formula  symmetry  case  functional  result
Mg3PdGa12  P4/mmm  -  r2SCAN  plasma frequency 7.85 eV; rms Fermi velocity 10.8 ×10⁵ m/s; resistivity times mean free path 9.06 ×10⁻¹⁶ Ω m²; lowest plasma frequency 7.11 eV; highest plasma frequency 8.20 eV; resistivity times mean free path along best axis 8.46 ×10⁻¹⁶ Ω m²
LaAuS2  C2/m  -  PBEsol  transverse speed of sound in a polycrystal 1.289 km/s; elastic Debye temperature 144.3 K
TiMoP2  P-3m1, no. 164  -  r2SCAN  nearest neighbours (Mo–P) 2.47 Å; nearest neighbours (Ti–P) 2.48 Å
Y2CuTiS5  Cmc21  -  r2SCAN  volume 18.7 Å³ per atom
ordered Ba0.5Sr0.5La  P4mm, no. 99  -  r2SCAN  unscreened plasma energy of free electrons 1.77 eV; least unscreened plasma energy over polarisations 1.36 eV; lowest plasmon 8.20 eV; plasmonic quality −ε1/ε2 at 633 nm 0.72; sunlight absorbed by an opaque piece 36 %; daylight through a 10 nm film 35 %
Hg2In2ThI6  C2/m  -  r²SCAN+rVV10  electrons per atom (filled shells, Th 5f) 0.6; band centre from the valence band top (filled shells, Th 5f) -1.45 eV; electrons per atom (filled shells, I 5p) 5.2; band centre from the valence band top (filled shells, I 5p) -2.07 eV
YNpBr6  C2, no. 5  -  r²SCAN+rVV10  exfoliation energy 9.8 meV/Å²; exfoliation energy 56 meV/atom; layer ionisation energy 5.79 eV
cubic GaP  -  at 300 kelvin  r2SCAN  cubic forces at classical thermal displacements percent of harmonic 15; four phonon percent of heat carrying phonons scattering 15; tunnelling percent of conductivity 0.00